Q: What does r²SCAN+rVV10 give for C10H2I2O2S2 in P21/c?
A: The energy above hull is 322 meV/atom, the cohesive energy is 5.33 eV/atom, the density is 2.74 g/cm³ and the formation energy with spin-orbit coupling is 0.030 eV/atom.

Task: estimate the r2SCAN result for Mg2NiGe2 in C2/m.
Answer: shear modulus 35.4 GPa, Young's modulus 93.3 GPa, Poisson ratio 0.32, density 5.00 g/cm³, hydrostatic bulk modulus 85.1 GPa and universal anisotropy index 1.5

Q: What does r²SCAN+rVV10 give for trigonal Ge2Sb2Te5(0001) grown on orthorhombic GeS(100)?
A: The work of separation is 0.33 J/m², the shortest distance across is 3.65 Å and the interface dipole is -0.02 eV.

Task: estimate the r²SCAN+rVV10 result for C8H14O8 in P-1.
Answer: electrons per atom (filled shells, C 2p) 2.5, band centre from the valence band top (filled shells, C 2p) -4.64 eV, electrons per atom (filled shells, H 1s) 0.6, band centre from the valence band top (filled shells, H 1s) -4.95 eV, electrons per atom (filled shells, O 2p) 4.6 and band centre from the valence band top (filled shells, O 2p) -3.21 eV

Task: estimate the PBEsol result for Hg6 S3 Se1 Te2 in Cm (on the lattice of Cd6S3SeTe2).
Answer: mean distance to the nearest neighbour 2.576 Å and mean distance from the Hg site to its 4 nearest neighbours 2.653 Å

Q: What does r2SCAN give for In1 La2 Ni1 in P4/mmm?
A: The reflectance (450 nm) is 53 %, the reflectance (550 nm) is 62 %, the reflectance (633 nm) is 59 % and the reflectance (650 nm) is 58 %.

Task: estimate the r²SCAN shifted to the HSE06 gap result for CuAsO4 in I-4.
Answer: refractive index at long wavelengths 2.26, electronic permittivity 5.13, refractive index at 589 nm 2.61, birefringence at long wavelengths 0.458, birefringence at 589 nm 0.549 and onset of direct absorption at 1 per μm 2.60 eV

Q: What does PBEsol + SOC give for Ca1 Pt1 Si1 in P213?
A: The superconducting temperature at other mu star (0.10) is 0.00 K and the superconducting temperature at other mu star (0.16) is 0.00 K.